formula	symmetry	system	functional	remark	ω_max(Γ) [cm⁻¹]
MgLaPt₂Zn₂	P3̄m1	-	PBEsol	without LO-TO splitting	250
HfW₃	P4/mmm	-	HSE06	without LO-TO splitting	213
alpha-AlAsO₄	-	(0001) in-plane biaxial strain of +1.5%, no out-of-plane cell relaxation	r²SCAN	without LO-TO splitting	1027
V₂Si₄O₁₁	P1̄	-	r2SCAN+U	without LO-TO splitting	1256
C20H10CoN12	P-1	-	r2SCAN+rVV10	without LO-TO splitting	3209
Ge₅Si₃	Pm	(001) in-plane biaxial strain of +3.6%	MACE-MPA-0 (machine-learned potential)	without LO-TO splitting	316
Ni4CoAl5	P4/mmm	-	PET-OMat-S (machine-learned potential)	without LO-TO splitting	358
Ba₂La₂O₅	P4/mmm	-	SevenNet-0 (machine-learned potential)	without LO-TO splitting	552
CaYCuS₃	Cmcm	-	r²SCAN	without LO-TO splitting	306
Hg₂SSe	R3m	-	r²SCAN	without LO-TO splitting	241
Sn₅Ge₄Si	Imm2	under +2.25% shear between [001] and [100]	r²SCAN	without LO-TO splitting	346
InGa5Sb6	P3m1	-2% biaxial strain in the (10-10) plane	r²SCAN	without LO-TO splitting	228
CH₃N₄NaO₂	P2₁/c	-	r2SCAN+rVV10	without LO-TO splitting	3675
K₂PbCd₂Te₄	C2/m	-	MACE-MPA-0+D3(BJ) (machine-learned potential)	without LO-TO splitting	149
Sr2MgSb2	Cmc21	-2.4% uniaxial strain along [001]	r²SCAN	without LO-TO splitting	252
Hf2TaSn	Cmcm	-	MACE-MPA-0 (machine-learned potential)	without LO-TO splitting	165